formula  space group  case  method  remark  result
4H-ZnS  P63mc  F on S's site, site 2b at 1/3 2/3 0.44, in the growth that favours it most  r²SCAN with HSE06 band edges  -  defect formation energy of the +1 charge state for EF at the valence band edge -0.70 eV; defect formation energy of the -1 charge state for EF at the valence band edge 4.42 eV
BaZrF₆  Cmme, orthorhombic  erbium dopant on a barium site, in the growth regime where the defect forms most readily  r²SCAN with HSE06 band edges  further charges may be stable  defect formation energy of the +1 charge state for EF at the valence band edge -5.31 eV; defect formation energy of the 0 charge state for EF at the valence band edge 1.28 eV
Ba₄TiN₄  P1̄, triclinic  iron dopant on a titanium site, Δμ from equilibrium with the host's decomposition products  r²SCAN with HSE06 band edges  further charges may be stable  defect formation energy of the 0 charge state for EF at the valence band edge 1.66 eV; defect formation energy of the -1 charge state for EF at the valence band edge 2.78 eV; defect formation energy of the -2 charge state for EF at the valence band edge 5.27 eV
C40 MoSi₂  -  vacant molybdenum site, in the growth regime where the defect forms most readily  r²SCAN with HSE06 band edges  -  defect formation energy of the -4 charge state for EF at the valence band edge 2.71 eV
FeSi-type RuSi  P213  Ge on Si's site, in the growth that favours it most  r²SCAN with HSE06 band edges  -  defect formation energy of the 0 charge state for EF at the valence band edge 0.12 eV
ScAsS₃  Pnma, orthorhombic  arsenic self-interstitial, in the growth regime where the defect forms most readily  r²SCAN+rVV10 with HSE06 band edges  further charges may be stable  defect formation energy of the +3 charge state for EF at the valence band edge -1.70 eV; defect formation energy of the +1 charge state for EF at the valence band edge 0.69 eV